Q: What does HSE06 give for KCO₂(NO₃) (P1, No. 1)?
A: The calculated band gap is 5.4 eV.

Task: estimate the HSE06 result for NaVMoO₆ (P2₁/m, No. 11).
Answer: calculated band gap 4.2 eV

Q: What does PBE give for Tl₄V₂O₇ (P-3m1, No. 164)?
A: The calculated band gap is 2.6 eV.

Task: estimate the HSE06 result for Cs₂Ge₂O₃ (I2₁3, No. 199).
Answer: calculated band gap 2.4 eV

Task: estimate the r²SCAN+rVV10 result for Mn₃Cd₃As₂Te₃ (Imm2, No. 44).
Answer: calculated band gap 0.6 eV

Task: estimate the HSE06 result for CuNbS3 (Pnma).
Answer: calculated band gap 0.9 eV

Task: estimate the rev-vdW-DF2 result for Ra₂Cu₃O₄Br₂ (I4/mmm, No. 139).
Answer: calculated band gap 0.0 eV

Q: What does r²SCAN+rVV10 give for TlLu₂CuTe₄ (R3m, No. 160)?
A: The calculated band gap is 0.6 eV.